Computed values

r2SCAN run on Ba3Ga2 [P63/m] finished: volume of the conventional unit cell (Z = 2) = 396.7 Å³
SevenNet-0+D3(BJ) (machine-learned potential) run on Sr2NbN3 [C2/c] finished: volume of the conventional unit cell (48 atoms) = 836.9 Å³
PBEsol run on barium dicarbide [C2/m, No. 12] finished: volume of the conventional unit cell (12 atoms) = 270.0 Å³
HSE06 run on Rb₂LiBi [Cmcm, No. 63] finished: volume of the conventional unit cell = 666.3 Å³, number of formula units Z = 4, volume per atom = 41.64 Å³
PBE run on Ba₃PBi [P6₃/mmc, No. 194] finished: volume of the conventional unit cell = 426.8 Å³, number of formula units Z = 2, volume per atom = 42.68 Å³
r2SCAN run on Sc3NiZn [Cmcm] finished: volume of the conventional unit cell = 372.0 Å³, number of atoms in the cell = 20
PBE run on YBiSe3 [P2/m] finished: volume of the conventional unit cell (10 atoms) = 318.6 Å³, volume per atom = 31.86 Å³
HSE06+D3 run on Bi₂OS₂ [P4/nmm, No. 129] finished: volume of the conventional unit cell = 208.3 Å³, number of atoms in the cell = 10, volume per atom = 20.83 Å³
r²SCAN+rVV10 run on Hf(CN2)2 [Pnnm] finished: volume of the conventional unit cell = 205.4 Å³, number of atoms in the cell = 14
MACE-MPA-0 (machine-learned potential) run on Zr₂FeSi₂ [C2/m, No. 12] finished: volume of the conventional unit cell (20 atoms) = 320.5 Å³
r²SCAN+D3(BJ) run on Ti₂VC₂ [R-3m, No. 166] finished: volume of the conventional unit cell (hexagonal axes) = 167.6 Å³, number of formula units Z = 3
PBEsol run on LiAgB₂H₈ [P3m1, No. 156] finished: volume of the conventional unit cell = 114.8 Å³, number of atoms in the cell = 12